{"compound": "AuKO2", "space_group": "Pmmm, orthorhombic", "method": "r2SCAN meta-GGA", "magnetic moment [μB per formula unit]": 0.00}
{"compound": "CrPd3", "space_group": "Pm-3m", "method": "DFT-LDA", "remark": "other calculations of this phase find no net moment", "magnetic moment per formula unit [μB]": 2.44}
{"compound": "Pt3Ni2La", "space_group": "P6/mmm, hexagonal", "method": "r2SCAN meta-GGA", "net moment [μB per formula unit]": 0.00}
{"compound": "CdUF6", "space_group": "Fm-3m", "method": "r2SCAN+rVV10", "remark": "the magnetic order is undecided", "magnetic moment per formula unit [μB]": 2.0}
{"compound": "double perovskite FeNaCs2Cl6", "method": "r2SCAN+U+rVV10", "net moment [μB per formula unit]": 0.00}
{"compound": "IrTa9Sb2", "space_group": "P42/mmc, tetragonal", "method": "r2SCAN+rVV10", "total spin moment [μB/formula unit]": 0.00}
{"compound": "Cd11Ni6La5", "space_group": "Cmmm, orthorhombic", "method": "DFT (PBE)", "magnetic moment [μB per formula unit]": 0.00}
{"compound": "Bi4Mn2CaBa", "space_group": "P4mm, tetragonal", "method": "WC", "remark": "not the ground state", "magnetic moment [μB/formula unit]": 7.78}
{"compound": "HfCaBr6", "space_group": "P-31m, trigonal", "method": "r2SCAN+D3", "total magnetic moment per formula unit [μB]": 0.00}
{"compound": "MnN2O2", "space_group": "P-3m1, trigonal", "method": "DFT (PBEsol)", "remark": "another spin order may be lower", "magnetic moment [μB per formula unit]": 3.0}
{"compound": "Sr2B6O11", "space_group": "P2/c, monoclinic", "method": "r2SCAN+rVV10", "total spin moment [μB per formula unit]": 0.00}
{"compound": "Pd3Sr2O8", "space_group": "C2/m, monoclinic", "method": "DFT (PBE)", "net moment [μB/formula unit]": 0.00}
{"compound": "Fe2Pd5Pt", "space_group": "I4/mmm", "method": "r2SCAN meta-GGA", "remark": "another spin order may be lower", "net moment [μB per formula unit]": 9.01}
{"compound": "Ga2Ni3La3", "space_group": "Cmcm, orthorhombic", "method": "r2SCAN meta-GGA", "net magnetic moment [μB/formula unit]": 0.30}
{"compound": "Li2PtAl3O6", "space_group": "R-3m", "method": "DFT (PBEsol)", "total magnetic moment per formula unit [μB]": 0.00}
{"compound": "CrTlNa2O4", "space_group": "I-42m, tetragonal", "method": "r2SCAN+U", "magnetic moment [μB/formula unit]": 0.00}
{"compound": "PuCdTl2Se4", "space_group": "P2/m, monoclinic", "method": "r2SCAN+rVV10", "magnetic moment per formula unit [μB]": 0.00}
{"compound": "Hf2InFeO6", "space_group": "Pc, monoclinic", "method": "r2SCAN+U", "total magnetic moment [μB per formula unit]": 0.00}
{"compound": "TiZrNb2O8", "space_group": "Pmm2, orthorhombic", "method": "DFT (PBEsol)", "remark": "doubtful; another spin order may be lower", "net moment per formula unit [μB]": 1.94}
{"compound": "Sn4Sb", "space_group": "I41/a", "method": "r2SCAN meta-GGA", "net magnetic moment per formula unit [μB]": 0.00}
{"compound": "GaIrMn", "space_group": "P-62m, hexagonal", "method": "r2SCAN meta-GGA", "magnetic moment [μB/formula unit]": 0.00}
{"compound": "CeTaSbO", "space_group": "P4/nmm", "method": "HSE06 hybrid DFT", "remark": "another spin order may be lower", "total spin moment [μB/formula unit]": 0.76}
{"compound": "GaNi3Pt4", "space_group": "I4/mmm, tetragonal", "method": "r2SCAN meta-GGA", "magnetic moment [μB per formula unit]": 3.30}
{"compound": "Gd2SbO2", "space_group": "Cmce, orthorhombic", "method": "r2SCAN meta-GGA", "net magnetic moment per formula unit [μB]": 0.00}
{"compound": "BiAgSe2", "space_group": "Pnma, orthorhombic", "method": "r2SCAN+rVV10", "net moment [μB per formula unit]": 0.00}
{"compound": "Ti2NbMoO8", "space_group": "C2/m, monoclinic", "method": "r2SCAN meta-GGA", "remark": "another spin order may be lower", "net moment per formula unit [μB]": 2.99}
{"compound": "PdCeP", "space_group": "P63/mmc, hexagonal", "method": "PBEsol+SOC", "remark": "other calculations of this phase find no net moment", "total spin moment per formula unit [μB]": 0.87}
{"compound": "CrCs2H5", "space_group": "P4/mmm, tetragonal", "method": "r2SCAN meta-GGA", "total magnetic moment per formula unit [μB]": 0.00}
{"compound": "RuWHf", "space_group": "P4mm, tetragonal", "method": "r2SCAN meta-GGA", "total spin moment [μB per formula unit]": 0.00}
{"compound": "InGaAlVAs4", "space_group": "Pm", "method": "r2SCAN meta-GGA", "remark": "another spin order may be lower", "net magnetic moment per formula unit [μB]": 2.0}
{"compound": "ZnCu16Gd7O32", "space_group": "P1, triclinic", "method": "r2SCAN+U", "remark": "the magnetic order is undecided", "total magnetic moment [μB per formula unit]": 6.00}
{"compound": "Nb2WO7", "space_group": "I-4m2", "method": "r2SCAN meta-GGA", "remark": "the magnetic order is undecided", "net moment per formula unit [μB]": 1.31}